Simulation summary

Task: estimate the r²SCAN result for AgPt<sub>4</sub>Fe<sub>3</sub> [P4/mmm, #123].
Answer: modulus of rigidity (G) 68.3 GPa, elastic modulus 184 GPa, Poisson ratio 0.35, ρ 15.1 g/cm³, bulk modulus (K) 199 GPa and elastic anisotropy (universal index) 0.65